Calculated properties

PdSe2O5 [C2/c], oxygen interstitial | HSE06 (remark: further charges may be stable) | trap level Et − Ev (−/2−): 1.32 eV | trap depth Ec − Et (−/2−): 1.54 eV
Cr4ZnSe8 [F-43m] | r2SCAN | zinc 3d occupation number per atom: 10 | normalized first moment of the occupied Zn 3d projected density of states about EF: -7.03 eV | chromium 3d occupation number per atom: 4.8 | normalized first moment of the occupied Cr 3d projected density of states about EF: -2.19 eV | selenium 4p occupation number per atom: 4.6 | normalized first moment of the occupied Se 4p projected density of states about EF: -2.83 eV
CrHgSbCl6 [P312] | r²SCAN+U+rVV10 | mean atoms-in-molecules (AIM) basin volume for Hg: 44.9 Å³ | mean atoms-in-molecules (AIM) basin volume for Cr: 9.2 Å³ | mean atoms-in-molecules (AIM) basin volume for Sb: 18.7 Å³ | mean atoms-in-molecules (AIM) basin volume for Cl: 30.1 Å³
Na2SrBiF8 [Pmmm] | r2SCAN | mean atomic volume: 14.3 Å³/atom
BiInSr [Pnma] | r²SCAN+rVV10 | plasma frequency: 1.33 eV | root-mean-square Fermi velocity: 3.60 ×10⁵ m/s | λ × ρ0: 113 ×10⁻¹⁶ Ω m² | lowest free-carrier plasma energy: 1.02 eV | ωp,max: 1.63 eV | electrical resistivity times electron mean free path (ρ·λ) for transport along the best axis: 76.8 ×10⁻¹⁶ Ω m²
Al2Ag5 [R-3m] | MACE-MPA-0 (machine-learned potential) | enthalpy of formation: -0.03 eV per atom
Sn3CdCs2Se8 [P212121], cobalt on the tin site, 4a site, fractional coordinates 0.23, 0.43, 0.98, growth limit where the defect forms most readily | r²SCAN+rVV10 with HSE06 band edges | defect formation energy of the +1 charge state for EF at the valence band edge: 1.21 eV | defect formation energy of the 0 charge state for EF at the valence band edge: 1.65 eV | defect formation energy of the -1 charge state for EF at the valence band edge: 2.52 eV | defect formation energy of the -2 charge state for EF at the valence band edge: 4.20 eV
Pt2K2Ge [C2/c], without spin polarization | optB86b-vdW | enthalpy of formation: -0.34 eV per atom